Calculated properties

With r2SCAN, harmonic, we obtain for PaNbO5 (space group Pbcm) (element: O) a root-mean-square displacement of O along one axis at 298 K by r2SCAN of 0.095 Å.